r2SCAN+rVV10 gives Ra2BrCl3 (P-4m2) a mean Bader charge on radium atoms of 1.65 e, a mean Bader charge on bromine atoms of -0.79 e and a mean Bader charge on chlorine atoms of -0.84 e.